With r2SCAN, we obtain for WSe2:Ta (N_Ta = 10^20.51 cm⁻³, T_growth = 1100 °C, anion share = 0.7) (remark: an upper limit) a log₁₀ of the concentration of compensating charges in cm⁻³ of 12.